{"compound": "Sc3Ti3Al2Ge2", "space_group": "P21/m", "method": "PBE", "total magnetic moment [μB per formula unit]": 0.00}
{"compound": "Pt5NiHf2", "space_group": "P-62m", "method": "r2SCAN", "magnetic moment per formula unit [μB]": 0.00}
{"compound": "Na3BS3", "space_group": "P-62c", "method": "PBE", "total spin moment [μB per formula unit]": 0.00}
{"compound": "Si2H6ClF", "space_group": "Pc", "method": "r2SCAN+D4", "net moment per formula unit [μB]": 0.00}
{"compound": "CsOH", "space_group": "Pnma", "method": "r2SCAN", "net magnetic moment [μB per formula unit]": 0.00}
{"compound": "MnAu5", "space_group": "Cmmm", "method": "r2SCAN", "remark": "other calculations of this phase find no net moment", "magnetic moment [μB/formula unit]": 4.57}
{"compound": "PtMnSb", "space_group": "P-43m", "method": "LDA", "remark": "another spin order may be lower", "magnetic moment [μB/formula unit]": 3.81}
{"compound": "HfInAuO5", "space_group": "P2_1", "method": "r2SCAN+rVV10", "magnetic moment [μB/formula unit]": 0.00}